DFT results

We ran DD-RSH-CAM on an O vacancy in monoclinic Ba2LaTaO6 (P21/c) (4e site (0.2, 0.0, 0.27)) (remark: further charges may be stable) and found that its (2+/1+) charge transition level above the VBM is 4.34 eV, its (2+/1+) charge transition level below the CBM is 1.97 eV, its (1+/0) charge transition level above the VBM is 5.22 eV and its donor ionization energy (1+/0) is 1.10 eV.
We ran r2SCAN with HSE06 band edges on N-site C in monoclinic ordered In0.25Ga0.75N (Cm) (position 2a, x/a = 0.69, y/b = 0, z/c = 0.69) (remark: further charges may be stable) and found that its acceptor ionization energy (0/1−) is 0.60 eV and its (0/1−) charge transition level below the CBM is 1.58 eV.
We ran r2SCAN+rVV10 with HSE06 band edges on an In-on-Ge antisite in tetragonal AgInGeTe4 (I-4) and found that its acceptor ionization energy (0/1−) is 0.03 eV and its (0/1−) charge transition level below the CBM is 1.32 eV.
We ran PBE0 on Hf-site La next to Hf-site Si in monoclinic HfO2 (P21/c) (remark: some electrons of La_Hf–Si_Hf(-3) may be the host's own) and found that its (1−/3−) charge transition level above the VBM is 5.64 eV.
When Si on Ti's site in TiSi2O6 (C2/c) is calculated with DD-RSH-CAM, the (2+/1+) charge transition level above the VBM is 1.28 eV, the (2+/1+) charge transition level below the CBM is 6.16 eV, the (1+/0) charge transition level above the VBM is 1.78 eV and the donor ionization energy (1+/0) is 5.67 eV.
When a Cu interstitial in monoclinic Cu2ZrTe3 (C2/m) is calculated with r2SCAN+rVV10 with HSE06 band edges, the (1+/0) charge transition level above the VBM is 0.24 eV and the donor ionization energy (1+/0) is 0.06 eV.
When interstitial O in CaY2O4 (Cmcm) is calculated with hybrid DFT (HSE06), the (1+/0) charge transition level above the VBM is 0.62 eV, the donor ionization energy (1+/0) is 4.10 eV, the (0/2−) charge transition level above the VBM is 2.88 eV and the (0/2−) charge transition level below the CBM is 1.84 eV.
We ran r2SCAN with HSE06 band edges on a Ba vacancy in Ruddlesden-Popper Ba2ZrO4 (remark: further charges may be stable) and found that its (2+/1−) charge transition level above the VBM is 0.29 eV, its (2+/1−) charge transition level below the CBM is 4.31 eV, its (1−/2−) charge transition level above the VBM is 1.06 eV and its (1−/2−) charge transition level below the CBM is 3.54 eV.
We ran r2SCAN with HSE06 band edges on W-site Nb in monoclinic AgInW2O8 (P2/c) (remark: further charges may be stable) and found that its acceptor ionization energy (0/1−) is 0.96 eV and its (0/1−) charge transition level below the CBM is 2.56 eV.
We ran r2SCAN with HSE06 band edges on Zn-site Li in tetragonal Sr2ZnN2 (I4/mmm) and found that its acceptor ionization energy (0/1−) is 0.06 eV and its (0/1−) charge transition level below the CBM is 1.61 eV.
We ran hybrid DFT (HSE06) on a Ti-on-Bi antisite in cubic Bi12TiO20 (I23) (remark: further charges may be stable) and found that its (1+/0) charge transition level above the VBM is 3.10 eV and its donor ionization energy (1+/0) is 0.43 eV.
We ran hybrid DFT (HSE06) on substitutional Ge next to substitutional N in diamond cubic Si (Fd-3m) and found that its (1+/0) charge transition level above the VBM is 0.33 eV, its donor ionization energy (1+/0) is 0.81 eV, its acceptor ionization energy (0/1−) is 0.88 eV and its (0/1−) charge transition level below the CBM is 0.26 eV.